compound	symmetry	method	result
VCrAs4	Cm, #8	r2SCAN meta-GGA	electron occupation of the 3d subshell per vanadium atom 4.0; occupied V 3d band center relative to the Fermi level -1.91 eV; electron occupation of the 3d subshell per chromium atom 5.1; occupied Cr 3d band center relative to the Fermi level -2.12 eV; electron occupation of the 4s subshell per arsenic atom 1.7; occupied As 4s band center relative to the Fermi level -11.10 eV
Cr(SO4)F	P-1, #2	r2SCAN+U	electron occupation of the 3d subshell per chromium atom 4.0; DOS-weighted average of E − E_VBM over occupied Cr 3d states -2.31 eV; electron occupation of the 3p subshell per sulfur atom 1.2; DOS-weighted average of E − E_VBM over occupied S 3p states -6.93 eV; electron occupation of the 2p subshell per oxygen atom 4.9; DOS-weighted average of E − E_VBM over occupied O 2p states -3.63 eV